At the optB86b-vdW level, rhombohedral cesium hexafluoroantimonate (CsSbF<sub>6</sub>) in R-3 shows a cell volume (hexagonal axes, Z = 3) of 431.3 Å³ and a volume per atom of 17.97 Å³.